Computed values

TaIrCu4 (F-43m) by PET-OMAD-S (machine-learned potential) → cell volume 296.8 Å³, number of atoms in the cell 24
ZrWMoN2 (Cc) by PET-MAD-S 1.6 (machine-learned potential) → cell volume 244.5 Å³, number of formula units Z 4
CaPdBr5 (C2/c) by HSE06 → cell volume (Z = 4) 872.4 Å³
Ti2TaGe2 (P4/mbm) by PBEsol → cell volume 156.9 Å³, number of atoms in the cell 10
MgCu2Ga (Fm-3m) by PBE → cell volume 229.0 Å³, number of formula units Z 4
Pt4PdZn5 (P4/mmm) by r2SCAN → cell volume (10 atoms) 141.0 Å³, volume per atom 14.10 Å³
Ni2Ta7C4S6 (R-3m) by r2SCAN+rVV10 → cell volume (hexagonal axes, 57 atoms) 803.7 Å³
Sc2RhCu (Fm-3m) by r2SCAN+SOC → cell volume 268.4 Å³, number of formula units Z 4
PbSnSeTe (Pmm2) by LDA → cell volume 230.6 Å³, number of formula units Z 2
MnPt6Cu (Fm-3m) by r2SCAN → cell volume (32 atoms) 470.4 Å³
LiReNiAl3 (P4mm) by r2SCAN+rVV10 → cell volume 80.64 Å³, number of formula units Z 1, volume per atom 13.44 Å³
Co2AlSi2 (P-3m1) by HSE06 → cell volume (Z = 1) 59.31 Å³
beta-AuSe by rev-vdW-DF2 → cell volume 187.0 Å³, number of formula units Z 4, volume per atom 23.37 Å³
Ra2Cu2PaSe5 (C2/m) by r2SCAN+rVV10 → cell volume 536.8 Å³, number of atoms in the cell 20
TlInI2 (P4/mmm) by RPBE → cell volume 171.1 Å³, number of atoms in the cell 4, volume per atom 42.78 Å³
FeSn2F6 (P-1) by r2SCAN+U+rVV10 → cell volume 131.1 Å³, number of atoms in the cell 9
ScAsO4 (Pbcn) by HSE06 → cell volume (24 atoms) 256.3 Å³, volume per atom 10.68 Å³
Ge3C (P3m1) by GFN1-xTB (tight binding) → cell volume (Z = 2) 155.5 Å³, volume per atom 19.43 Å³
NiOsP (Pnma) by r2SCAN → cell volume (Z = 4) 142.8 Å³, volume per atom 11.90 Å³
Sc2S2Te (P-3m1) by PBEsol → cell volume (Z = 1) 110.7 Å³
Bi2BAlO6 (P4/mmm) by CHGNet 0.3.0 (machine-learned potential) → cell volume 102.2 Å³, number of atoms in the cell 10
211 MAX phase Ti2AlC by r2SCAN → cell volume 110.8 Å³, number of formula units Z 2, volume per atom 13.85 Å³
HfTiV2O8 (Cm) by PBE → cell volume 295.0 Å³, number of formula units Z 2, volume per atom 12.29 Å³
MgCd2ZnS4 (P-42m) by PBEsol → cell volume 181.8 Å³, number of atoms in the cell 8